Computed values

SnCeLiBr6 in P-31c by hybrid DFT (HSE06) => largest unsigned sphere-projected magnetic moment among cerium sites 0.99 μ_B
ZnMgSi in F-43m, using the MgZnGa cell parameters by DFT (r2SCAN) => nearest-neighbor distance averaged over all atoms 2.634 angstrom, mean bond length between the Si site and its 4 nearest neighbours 2.634 angstrom
PdNb in Pmma, using the VPd cell parameters by MACE-MPA-0 (machine-learned potential) => lowest zone-centre optic mode frequency (negative when imaginary) 79.11 1/cm
MoTiWS6 in P3m1 by r2SCAN+D3(BJ) => mean atomic volume 18.2 Å³/atom
post-perovskite iron sesquioxide in Cmcm by hybrid DFT (HSE06) => magnetization M 2.00 μ_B/atom [expt.: Fe2O3 (maghemite (γ)): saturation moment per atom = 0.472 μB (0 K)]
InGa5NPBi4 in Pmm2 by DFT (r2SCAN) => mean atomic volume 26.4 Å³/atom
C10H8CdN6S2 in Cmce, Va_C, 16g, (x, y, z) = (0.17, 0.17, 0.15), μi fixed by the compound's decomposition phases by r2SCAN+rVV10 with HSE06 band edges (remark: further charges may be stable; Its formation energy is below zero at every Fermi level, so either the crystal takes up this defect in bulk, or a competing phase that would limit it isn't listed) => energy of defect formation with the Fermi level at the gap centre -0.33 eV
GaGeF5 in Immm, holes by r2SCAN with spin–orbit coupling => maximum power factor divided by relaxation time at 300 K 16 ×10¹⁰ W/(m K² s), maximum power factor divided by relaxation time at 600 K 31 ×10¹⁰ W/(m K² s), maximum power factor divided by relaxation time at 900 K 40 ×10¹⁰ W/(m K² s)
Zr6In2Al in P-62m by DFT (r2SCAN) => unscreened Drude plasma energy 3.57 eV, lowest principal unscreened plasma frequency 1.68 eV, energy of the lowest plasmon mode 15.10 eV, −Re(ε)/Im(ε) at a wavelength of 633 nm 0.19, solar-weighted absorptance of an optically thick sample 45 %, light transmittance τv of a 10 nm layer 35 %
Al2Hf3B4 in R32, uniaxial ε_[1-100] = +1.6%, ε⊥ = 0 by PET-OMAD-S (machine-learned potential) => lowest zone-centre optic mode frequency (negative when imaginary) 106.2 1/cm
Ni15VGe4 in P4/mmm by DFT (r2SCAN) => V 3d PDOS at EF (states/eV/V atom) 0.51, Ni 3d PDOS at EF (states/eV/Ni atom) 0.27, Ge 4s PDOS at EF (states/eV/Ge atom) 0.002, Ge 4p PDOS at EF (states/eV/Ge atom) 0.14
GeS in F-43m by LDA (VWN) (remark: doubtful: it includes the strain energy of another functional's geometry) => energy relative to the rock-salt phase 394.5 meV per atom
NiAs-type titanium monoantimonide by hybrid DFT (HSE06) (remark: without LO-TO splitting) => highest-frequency Γ mode without LO–TO splitting 249 1/cm
Mg7CaSi8O24 in P1 by DFT (r2SCAN) => mean net atomic charge of Ca from Bader analysis 1.61 e, mean net atomic charge of Mg from Bader analysis 1.77 e, mean net atomic charge of Si from Bader analysis 3.32 e, mean net atomic charge of O from Bader analysis -1.69 e
Ni8CoFeMn10 in I4/m by DFT (r2SCAN) => D(E) averaged from about 0.4 eV below to about 0.4 eV above EF 0.345 states/eV per atom, spin polarization around the Fermi energy 28.51 %, largest single-site spin moment (m_max) 3.783 μ_B, enthalpy of mixing ΔH_mix from the P4/m end members Mn5FeNi4 and Mn5CoNi4 5.911 meV per atom
Ni2ZrLaP2 in P-3m1 by DFT (r2SCAN) => modulus of elasticity in shear 74.0 GPa, Young's modulus of elasticity 190 GPa, Poisson's coefficient ν 0.28, theoretical density 6.71 g/cm3, bulk modulus 142 GPa, elastic anisotropy index Aᵁ 0.09